| compound | symmetry | case | theory | result |
|---|---|---|---|---|
| Y5CoRh4 | P4/mmm | - | DFT-r2SCAN | energy above hull 17 meV/atom; cohesive energy 5.43 eV/atom; states at Fermi level 0.37 per eV per atom; unenhanced Sommerfeld coefficient 8.7 mJ/(mol K²); density 7.64 g/cm³ |
| Zr₄Sc₁₅Y | P4/mmm | - | DFT-r2SCAN | energy above hull 81 meV/atom; cohesive energy 4.29 eV/atom; states at Fermi level 0.93 per eV per atom; unenhanced Sommerfeld coefficient 44.0 mJ/(mol K²); density 3.76 g/cm³ |
| PdNi₃Si₄ | P2₁/m | - | DFT-r2SCAN | specific heat at 300 K 0.458 J/(g K); electrons part of heat capacity 1.6 J/(mol K) |
| CuAgGeF₆ | P-31c | - | DFT-r2SCAN | energy above hull 99 meV/atom; cohesive energy 3.75 eV/atom; states at Fermi level 0.10 per eV per atom; unenhanced Sommerfeld coefficient 2.07 mJ/(mol K²); density 4.77 g/cm³ |
| Co3N | P6322 | +0.8% biaxial strain in the (10-10) plane | PBEsol+DMFT | electronic heat capacity coefficient γ 42.40 mJ/(mol K²) |
| Mg₂Ge₃O₈ | C2/m | - | DFT-r2SCAN | volume at 300 K 10.45 Å³/atom; density at 300 K 4.82 g/cm³; static bulk modulus 158 GPa; bulk modulus at 0 K 153 GPa; bulk modulus at 300 K 151 GPa; heat capacity at constant pressure at 300 K 230 J/(mol K) |
| Sc₄CBi₂ | I4/mmm | - | DFT-r2SCAN | energy above hull 0.0 meV/atom; cohesive energy 4.87 eV/atom; states at Fermi level 0.72 per eV per atom; unenhanced Sommerfeld coefficient 11.90 mJ/(mol K²); density 6.61 g/cm³; formation energy with spin-orbit coupling -0.803 eV/atom |
| PdCu₂GeSe₄ | I-42m | - | DFT-r2SCAN | energy above hull 93 meV/atom; cohesive energy 3.48 eV/atom; states at Fermi level 0.58 per eV per atom; unenhanced Sommerfeld coefficient 10.96 mJ/(mol K²); density 5.94 g/cm³ |
| RhLaPF | P4/nmm | - | PBEsol+DMFT | electronic heat capacity coefficient γ 4.244 mJ/(mol K²) |
| HfSi | Fm-3m | - | PET-OMAD-S (machine-learned potential) | mean linear thermal expansion coefficient at 300 K 7.335 10⁻⁶/K; mean Grüneisen parameter at 300 K 1.339; heat capacity at constant pressure at 300 K 44.84 J/(mol K); entropy at 298.15 K 59.72 J/(mol K) |
| Ni₂LaMgP₂ | P-3m1 | ε_biax = -1.5% in the (11-20) plane, all other strains zero | PBEsol+DMFT | electronic heat capacity coefficient γ 7.620 mJ/(mol K²) |
| In₅AgZr₆ | Cmmm | - | DFT-r2SCAN | energy above hull 13 meV/atom; cohesive energy 4.45 eV/atom; states at Fermi level 0.71 per eV per atom; unenhanced Sommerfeld coefficient 19.9 mJ/(mol K²); density 7.89 g/cm³ |
| TiSnO4 | I-4m2 | - | DFT-r2SCAN | vibrational entropy (50 K) 5.4 J/(mol K); vibrational entropy (100 K) 23.4 J/(mol K); vibrational entropy (200 K) 67.2 J/(mol K); vibrational entropy (298 K) 106.8 J/(mol K); vibrational entropy (600 K) 195.0 J/(mol K); vibrational entropy (1000 K) 267.0 J/(mol K) |
| CuBa₂O₂Se | P4/mmm | - | DFT-r2SCAN | vibrational entropy (50 K) 22.2 J/(mol K); vibrational entropy (100 K) 68.4 J/(mol K); vibrational entropy (200 K) 144.0 J/(mol K); vibrational entropy (298 K) 196.2 J/(mol K); vibrational entropy (600 K) 296.4 J/(mol K); vibrational entropy (1000 K) 371.4 J/(mol K) |
| Bi₂GaTi₃Zr₃ | P-62m | - | PBEsol+DMFT | electronic heat capacity coefficient γ 5.373 mJ/(mol K²) |
| Au₃Ca₂Ge | Pmm2 | - | DFT-r2SCAN | energy above hull 35 meV/atom; cohesive energy 3.79 eV/atom; states at Fermi level 0.32 per eV per atom; unenhanced Sommerfeld coefficient 4.56 mJ/(mol K²); density 9.33 g/cm³; formation energy with spin-orbit coupling -0.748 eV/atom |